Simulation summary

* ScAl₃(100) [Pm3̄m] with a CrO₂(100) [P4₂/mnm] overlayer: r2SCAN+rVV10 ideal work of separation 3.75 J m-2, minimum distance across the interface d_min 1.74 Å, contact potential difference Φ(CrO₂) − Φ(ScAl₃) 2.03 eV
* P4/nmm WO3(001) on I41/amd TiO2(112): r2SCAN+rVV10 ideal work of separation 1.30 J m-2, minimum distance across the interface d_min 1.95 Å, interfacial dipole -0.30 eV
* I-42d ZnGeAs2(110) on I-42d CuInSe2(110): r2SCAN+rVV10 ideal work of separation 1.32 J m-2, minimum distance across the interface d_min 2.35 Å, interfacial dipole 0.0377 eV
* TiC(100) [Fm3̄m] with a Sr(0001) [P6₃/mmc] overlayer: r2SCAN+rVV10 ideal work of separation 1.52 J m-2, minimum distance across the interface d_min 2.67 Å, contact potential difference Φ(Sr) − Φ(TiC) -1.79 eV
* Sr₂Ta₂O₇(010) [Cmcm] with a PdCoO₂(011̄2) [R3̄m] overlayer: r2SCAN+rVV10 (remark: this method failed a lab check: work of separation) ideal work of separation 0.79 J m-2
* LiCl(100) [Fm3̄m] with a Ni₃B(011) [Pnma] overlayer: r2SCAN+rVV10 (remark: this method failed a lab check: work of separation) ideal work of separation 0.67 J m-2
* NiSi(001) [Pnma] with a LaPb₃(100) [Pm3̄m] overlayer: r2SCAN+rVV10 ideal work of separation 2.15 J m-2, minimum distance across the interface d_min 2.64 Å, contact potential difference Φ(LaPb₃) − Φ(NiSi) -1.24 eV
* Pnma NaMgF3(010) on P63mc GaN(11-20): r2SCAN+rVV10 ideal work of separation 1.53 J m-2, minimum distance across the interface d_min 2.06 Å, interfacial dipole -1.04 eV
* CrB₄(100) [Pnnm] with a Pt(100) [Fm3̄m] overlayer, coincidence cell 3: r2SCAN+rVV10 ideal work of separation 5.03 J m-2, minimum distance across the interface d_min 2.02 Å, contact potential difference Φ(Pt) − Φ(CrB₄) 1.04 eV
* CdTe(110) [F4̄3m] with a CoPt(100) [P4/mmm] overlayer: r2SCAN+rVV10 (remark: this method failed a lab check: work of separation) ideal work of separation 1.88 J m-2
* CaSnO₃(011̄2) [R3̄] with a CaF₂(110) [Fm3̄m] overlayer: r2SCAN+rVV10 ideal work of separation 1.12 J m-2, minimum distance across the interface d_min 2.05 Å, interfacial dipole -0.84 eV
* Li₂S(111) [Fm3̄m] with a Ti(0001) [P6₃/mmc] overlayer: r2SCAN+rVV10 (remark: this method failed a lab check: work of separation) ideal work of separation 0.811 J m-2
* R-3m Ba3As2O8(0001) on P63mc ZnO(11-20): r2SCAN+rVV10 ideal work of separation 0.770 J m-2, minimum distance across the interface d_min 2.04 Å, interfacial dipole -1.90 eV
* BN(100) [F4̄3m] with a BiOI(001) [P4/nmm] overlayer: r2SCAN+rVV10 ideal work of separation 0.293 J m-2, minimum distance across the interface d_min 3.30 Å, interfacial dipole -0.118 eV
* Hf₂N₂S(0001) [P3̄m1] with a SrHg(111) [Pm3̄m] overlayer: r2SCAN+rVV10 (remark: this method failed a lab check: work of separation) ideal work of separation 1.01 J m-2
* CaS(100) [Fm3̄m] with a BaO(100) [Fm3̄m] overlayer: r2SCAN+rVV10 ideal work of separation 0.988 J m-2, minimum distance across the interface d_min 2.62 Å, interfacial dipole -2.21 eV